crystal	space group	functional	result
CaAgSi3	I4mm	DFT-r2SCAN	cell volume 187.1 Å³; number of formula units Z 2
SrLa2Ir3Sn3	Amm2	DFT-PBE	cell volume (Z = 2) 423.5 Å³
Ti2WAl3	P2/m	N12	cell volume 93.04 Å³; number of formula units Z 1
ScFeRh	Imma	PET-OMat-S (machine-learned potential)	cell volume 186.1 Å³; number of formula units Z 4
zinc tungstate	P2/c	DFT-r2SCAN	cell volume 131.5 Å³; number of formula units Z 2
PdAg2	Immm	PET-OMAD-S (machine-learned potential)	cell volume (Z = 2) 95.04 Å³; volume per atom 15.84 Å³
GaAl3P2As2	P3m1	r²SCAN+D3(BJ)	cell volume 171.6 Å³; number of formula units Z 1
KLi2RhF6	C2/c	DFT-r2SCAN	cell volume (Z = 4) 513.6 Å³; volume per atom 12.84 Å³
Ca2CoPt3	C2/m	PET-OMat-S (machine-learned potential)	cell volume 215.7 Å³; number of formula units Z 2; volume per atom 17.97 Å³
GaBAsSb	Pmm2	OFR2	cell volume 81.46 Å³; number of atoms in the cell 4
InBP2	R3m	PBE+D3	cell volume (hexagonal axes, 12 atoms) 218.0 Å³
La4Cu4O4SSe3	P4mm	PET-OMAD-S (machine-learned potential)	cell volume (16 atoms) 276.5 Å³; volume per atom 17.28 Å³